Simulation summary

r2SCAN gives BaSr(CO3)2 in P21/m a unit-cell volume of 281.0 Å³, a number of formula units Z of 2 and a volume per atom of 14.05 Å³.

PBEsol predicts that Li4AgAu3Te4 in C2/m has a unit-cell volume of 596.3 Å³ and a number of atoms in the cell of 24.

r2SCAN gives CdZn4S3Te2 in R3m a unit-cell volume (hexagonal axes) of 726.6 Å³ and a number of atoms in the cell of 30.

PBE gives TiTaSi4 in F222, No. 22 a unit-cell volume of 347.2 Å³, a number of formula units Z of 4 and a volume per atom of 14.47 Å³.

r2SCAN gives K2HgAcF8 in P-1 a unit-cell volume of 208.0 Å³, a number of atoms in the cell of 12 and a volume per atom of 17.33 Å³.

r2SCAN gives LiAgO in R3m, No. 160 a unit-cell volume (hexagonal axes, Z = 12) of 426.9 Å³ and a volume per atom of 11.86 Å³.

PBEsol predicts that Hf3Nb3Pt2 in Pmm2, No. 25 has a unit-cell volume of 143.1 Å³ and a number of atoms in the cell of 8.

r2SCAN predicts that Cs2SCl4Br2 in I4/mmm, No. 139 has a unit-cell volume of 571.0 Å³ and a number of atoms in the cell of 18.

PET-OMAD-S (machine-learned potential) gives Ta3C2 in R-3c a unit-cell volume (hexagonal axes) of 377.7 Å³ and a number of atoms in the cell of 30.

r2SCAN predicts that SrLu2F8 in C2/m, No. 12 has a unit-cell volume (22 atoms) of 281.0 Å³.

r²SCAN+D3(BJ) predicts that PdCuBr6 in C2/m has a unit-cell volume (Z = 2) of 431.0 Å³.

r2SCAN predicts that MnHgSeTe in Cm has a unit-cell volume (16 atoms) of 483.9 Å³.

r2SCAN gives Hf3Zr3VBi2 in P-62m, No. 189 a unit-cell volume (Z = 1) of 201.5 Å³.

PBEsol predicts that CdZn4Se4Te in R3m, No. 160 has a unit-cell volume (hexagonal axes) of 734.1 Å³ and a number of atoms in the cell of 30.

PBEsol gives ScTaInC in P-6m2 a unit-cell volume (8 atoms) of 130.3 Å³.

r²SCAN+rVV10 predicts that CdP2 in I4122, No. 98 has a unit-cell volume of 264.6 Å³ and a number of formula units Z of 4.

MS-PBEl gives RhPt in P4/mmm, No. 123 a unit-cell volume of 28.52 Å³ and a number of atoms in the cell of 2.

SevenNet-l3i5 (machine-learned potential) gives Nb5P6 in P63/mcm, No. 193 a unit-cell volume of 365.7 Å³ and a number of atoms in the cell of 22.

MS-PBEl gives Nb2VMo in F-43m, No. 216 a unit-cell volume of 256.8 Å³ and a number of atoms in the cell of 16.

r2SCAN gives La2Ir2Cu in Immm, No. 71 a unit-cell volume of 213.9 Å³ and a number of atoms in the cell of 10.

PET-OMat-S (machine-learned potential) gives tetragonal YSi2 a unit-cell volume of 231.4 Å³ and a number of atoms in the cell of 12.

AM05 gives cubic LaAlO3 in Pm-3m, No. 221 a unit-cell volume (Z = 1) of 53.67 Å³.

PBE0 predicts that tausonite (SrTiO3) has a unit-cell volume of 59.05 Å³, a number of formula units Z of 1 and a volume per atom of 11.81 Å³.

PBEsol gives Ga3Al2N4P in R3m, No. 160 a unit-cell volume (hexagonal axes) of 374.0 Å³ and a number of atoms in the cell of 30.